Calculated properties

cubic Laves phase LuAl$_{2}$ was studied in r²SCAN, where its unit cell volume equals 456.9 Å³ and its number of formula units Z equals 8. Ta$_{6}$Au$_{3}$N$_{2}$ in P$\bar{3}$1m was studied in r²SCAN, where its unit cell volume (22 atoms) equals 339.2 Å³. Within PBEsol, β-Y2Si2O7 in C2/m is found to have a volume of the conventional unit cell (22 atoms) of 285.1 Å³. NaScS2 in R3m was studied in PET-OMat-S (machine-learned potential), where its unit-cell volume (hexagonal axes, Z = 3) equals 248.8 Å³. 4H-SiC in P63mc was studied in SCAN, where its cell volume V (8 atoms) equals 82.36 Å³. CuAlSiSe$_{4}$ in I$\bar{4}$ was studied in LDA, where its volume of the conventional unit cell equals 307.3 Å³, its number of atoms in the cell equals 14 and its volume per atom equals 21.95 Å³. Within LDA, TaWC2 in C2/m is found to have a conventional cell volume of 167.6 Å³, a number of formula units Z of 4 and a volume per atom of 10.48 Å³. ordered Mg$_{0.25}$Cd$_{0.25}$Zn$_{0.5}$Te in P3m1 was studied in r2SCAN+rVV10, where its volume of the unit cell equals 247.9 Å³ and its number of atoms in the cell equals 8. Within rSCAN, Mg$_{2}$GeSe$_{4}$ in Fd$\bar{3}$m is found to have a unit cell volume of 1286 Å³ and a number of atoms in the cell of 56. Within PBE, Ni$_{3}$Sn in R$\bar{3}$m is found to have a conventional cell volume (hexagonal axes) of 171.6 Å³ and a number of formula units Z of 3. AgZnGa in P3m1 was studied in PBEsol, where its cell volume (3 atoms) equals 47.74 Å³ and its volume per atom equals 15.91 Å³. Within r²SCAN, Gd2FeTe4 in Fd-3m is found to have a volume of the unit cell (56 atoms) of 1911 Å³. Within r²SCAN, BeO (beryllium oxide) in P6$_{3}$mc is found to have a cell volume V (Z = 4) of 54.96 Å³. Within PBEsol, Ca$_{3}$FeN$_{3}$ in P6$_{3}$/m is found to have a unit cell volume (Z = 2) of 215.7 Å³. ThSi$_{2}$ (thorium disilicide) in P6/mmm was studied in r²SCAN, where its conventional cell volume equals 61.26 Å³ and its number of atoms in the cell equals 3. K (potassium) in Fm$\bar{3}$m was studied in PBE, where its conventional cell volume (4 atoms) equals 252.9 Å³. Within r2SCAN+rVV10, Cd$_{3}$BeTe$_{4}$ in P$\bar{4}$3m is found to have a unit-cell volume (Z = 1) of 249.8 Å³. Ta$_{3}$WSi$_{8}$ in C2 was studied in r²SCAN, where its cell volume V (Z = 2) equals 350.3 Å³. Within r²SCAN, Ti$_{7}$B$_{3}$ in P6$_{3}$/mcm is found to have a cell volume V (Z = 2) of 261.6 Å³. Mg$_{2}$YAsO$_{6}$ in R3 was studied in SevenNet-l3i5 (machine-learned potential), where its unit-cell volume (hexagonal axes) equals 339.3 Å³ and its number of atoms in the cell equals 30. Ba$_{2}$FeGe$_{2}$O$_{7}$ in P$\bar{4}$2$_{1}$m was studied in r2SCAN+U, where its unit cell volume (Z = 2) equals 398.2 Å³. Within PBEsol, ZnPbF6 in R-3 is found to have a cell volume V (hexagonal axes, 24 atoms) of 343.2 Å³. Within r²SCAN, Au$_{5}$Si in C2/m is found to have a volume of the conventional unit cell (12 atoms) of 213.4 Å³ and a volume per atom of 17.78 Å³. In$_{3}$GaSb$_{3}$P in Pm was studied in MACE-MPA-0 (machine-learned potential), where its unit cell volume equals 256.3 Å³ and its number of formula units Z equals 1.